We ran hybrid DFT (HSE06) on NaAgF4 in I4/mcm (wavelength: 193) and found that its HSE06 refractive index at 193 nm is 1.19 and its birefringence Δn (λ = 193 nm, HSE06 bands) is 0.392.